Calculated properties

r2SCAN+U shifted to the HSE06 gap gives CaCrLa₂O₆ [No. 2] a calculated excess of the optical onset over the energy gap of 0.37 eV, a direct absorption edge (α = 10 μm⁻¹) of 3.65 eV, a direct absorption coefficient at 589 nm of 0.00 per μm and a η_max of an ideal 0.5 μm thick solar cell (direct transitions only) of 5.0 %. r2SCAN+rVV10 shifted to the HSE06 gap gives Ca2MnTe3 [Cmcm] a calculated excess of the optical onset over the energy gap of 0.53 eV, a direct absorption edge (α = 10 μm⁻¹) of 2.81 eV, a direct absorption coefficient at 589 nm of 0.00 per μm and a η_max of an ideal 0.5 μm thick solar cell (direct transitions only) of 8.5 %.